{"compound": "Fe3 Ir5", "space_group": "P2/m", "method": "r2SCAN", "conventional cell volume [Å³]": 108.2, "number of formula units Z": 1, "volume per atom [Å³]": 13.52}